Simulation summary

compound	space group	method	remark	net moment [μB/formula unit]
LaRbGeO4	#62	r2SCAN+rVV10	-	0.00
TlAsO3	#148	r2SCAN	-	0.00
double perovskite strontium cobalt tungstate	#87	PBEsol	another spin order may be lower	3.0
Hf16Ti6IrAsO48	Cmmm	r2SCAN	-	0.00
cesium tetrachloroaurate	#140	PBE	-	0.00
Ga2CuSi2N5	#9	r2SCAN	-	0.00
plutonium dodecaboride	#225	r2SCAN	other calculations of this phase find no net moment	4.43
intermetallic Mo5Ga	#164	r2SCAN	-	0.00
zinc-blende aluminum phosphide	#216	r2SCAN	-	0.00
intermetallic VNi15Al4	#123	PBE	-	1.96
ZnSr2GeS5	#64	r2SCAN	-	0.00
silver ferrite	#166	WC	other calculations of this phase find no net moment	1.04
chromium sulfide chloride	#59	PBE	-	3.0
chromium copper germanide Cr2Cu3Ge	#194	WC	not the ground state	7.10
cesium lithium bromide CsLiBr2	#129	r2SCAN	-	0.00
intermetallic Cr2Fe4AlGa	#115	PBEsol	doubtful; another spin order may be lower	5.09
copper nickel oxide CuNi4O5	#87	r2SCAN	-	0.00
B1 potassium bromide	-	PBE	-	0.00
intermetallic Ir2Co4AlGa5	#139	LDA	-	0.39
CrRuGa	P3m1	rMGGAC	doubtful	0.41
rubidium erbium oxide RbErO2	#166	r2SCAN	4f moments left out	0.00
strontium tungsten oxide SrW2O7	#14	r2SCAN	-	0.00
zinc indium oxide Zn2In2O5	#160	r2SCAN	-	0.00
Ti2Cr2AgCuS8	#44	PBEsol	another spin order may be lower	5.95